Computed values

Calculations on Hf1 Si2 Zr1 (P4/mmm) (+2% uniaxial strain along [100]) with SCAN yield a mean density of states in a window of roughly ±0.2 eV centred on EF of 0.211 states/eV per atom, an average Fermi velocity of 4.103 10⁵ m/s, a total energy per atom referenced to zero strain of 1.788 meV atom⁻¹ and a longitudinal stress in uniaxial tension (+) or compression (−) of 1.575 GPa.

With HSE06, we obtain for B1 Cs1 Na2 O3 (0 1 0) (Pmmn) (Na-terminated, with CsBO3 beneath, from the bulk band edges) a surface ionization energy of 3.08 eV.

With r²SCAN+rVV10, we obtain for Ga1 K3 S3 (P21/c) a specific heat cv at 298 K of 0.578 J/g·K.

Calculations on Al5 Pa1 Rh1 (1 0 2) (P4/mmm) with r2SCAN yield a work function φ of 4.04 eV.

Calculations on Ag2 Cu1 N4 O12 (P-1) with r2SCAN yield an absolute difference between majority- and minority-spin VBM energies of 0.19 eV and an energy of the other spin channel's band edge above the conduction band minimum of 1.54 eV.

Calculations on C1 Sb2 Sc6 (Fm-3m) with r2SCAN yield a bulk modulus B of 83 GPa.

With r²SCAN+U+rVV10, we obtain for NaVBr4 (P-1) a total magnetic moment per atom of 0.33 μ_B/atom.

Calculations on Cd1 Cu1 F6 Na2 (P21/c) with r²SCAN+U yield a Cu–F nearest-neighbor distance of 1.93 Å, a Cd–F nearest-neighbor distance of 2.17 Å and a Na–F nearest-neighbor distance of 2.25 Å.

With r²SCAN+rVV10 with HSE06 band edges, we obtain for Pm-3m Fe4N(111) on Fm-3m K2S(111) (remark: this method failed a lab check: a barrier's change between two metals on one substrate) a Schottky barrier Φn of 0.88 eV and a Schottky barrier Φp of 2.48 eV.

Calculations on Co(IO3)2 (P21) (at 300 K) with r2SCAN yield a 50% thermal conductivity accumulation frequency at 100 nm grain size of 47 cm^-1 and a 90% thermal conductivity accumulation frequency at 100 nm grain size of 121 cm^-1.

Calculations on Th2OsAg (P21/m) with r2SCAN yield a real part of the relative permittivity at 633 nm of 0.58 and an ε2 at 633 nm of 20.

With r²SCAN+SOC, we obtain for a neutral missing In atom (12-fold site) in Au1 In5 Sc1 (P4/mmm) (28-atom cell) a mean density of states in a window of roughly ±0.4 eV centred on EF of 0.395 states/eV per atom.

Calculations on ScAu2In2 (Pmmn) with r2SCAN yield a ⟨V_Bader⟩(Sc) of 11.7 Å^3, a ⟨V_Bader⟩(Au) of 26.5 Å^3 and a ⟨V_Bader⟩(In) of 21.8 Å^3.

Calculations on the Ge–vacancy pair moving on the Si sublattice in diamond-cubic Si (Fd-3m) (neutral) with r2SCAN yield a ΔEm for 3D migration of 0.56 eV and a peak energy of the highest guest-atom jump of 0.38 eV.

With r2SCAN, we obtain for Ca1 Ge2 Mg1 Rh2 (P-3m1) an elastic stiffness C11 of 193 GPa, an elastic stiffness C12 of 73.6 GPa, an elastic stiffness C13 of 37.5 GPa, an elastic stiffness C33 of 114 GPa, an elastic stiffness C44 of 38.9 GPa and an elastic stiffness C14 of 20.9 GPa.

Calculations on Al3 Ni1 Rh2 Zr3 (P-62m) with r2SCAN (remark: metallic, and in good metals electrons carry most of the heat) yield a Pugh's ratio B/G of 2.51, a longitudinal wave velocity of 5.91 km/s, a vt of 3.01 km/s, an average acoustic velocity of 3.37 km/s, a Debye characteristic temperature of 393 K and a glass limit of κ_lat of 1.0 W m⁻¹ K⁻¹.

Calculations on orthorhombic Ta3N5 (001) covered by α-BaCu2S2 (100) with r²SCAN+rVV10 yield a work of separation of 1.97 J m-2, a closest atomic contact across the interface of 1.91 Å and an interface dipole Δ of 0.680 eV.

With r2SCAN, we obtain for O8 Sn1 Ti3 (P2) a bulk modulus B of 217 GPa.

Calculations on AuInGeS3 (Cmcm) with r2SCAN yield a hole effective mass along the b axis of 0.27 m0, a mh* along a of 0.87 m0 and a hole effective mass along the c axis of 1.1 m0.

Calculations on Y2InAl (P4/mmm) with r2SCAN yield a bulk modulus B of 64 GPa.

With r²SCAN+U+rVV10, we obtain for C6H12CaMnO12 (C2/c) an absolute difference between majority- and minority-spin VBM energies of 1.69 eV and an energy of the other spin channel's band edge above the conduction band minimum of 0.03 eV.

With r2SCAN, we obtain for the (201) surface of Mn2FeB2 (P4/mbm) (ending in B over Mn) an isotropic surface stress f (tensile positive) of 1.8 N/m.

Calculations on ilmenite-type CaSnO3 (0001) covered by fcc Pt (111) with r²SCAN+rVV10 (remark: this method failed a lab check: work of separation) yield a work of separation of 0.740 J m-2.

Calculations on Bi5SiS4 (I4/m) with PET-OMAD-S (machine-learned potential) yield a lowest zone-centre optic mode frequency (negative when imaginary) of -34.29 cm^-1.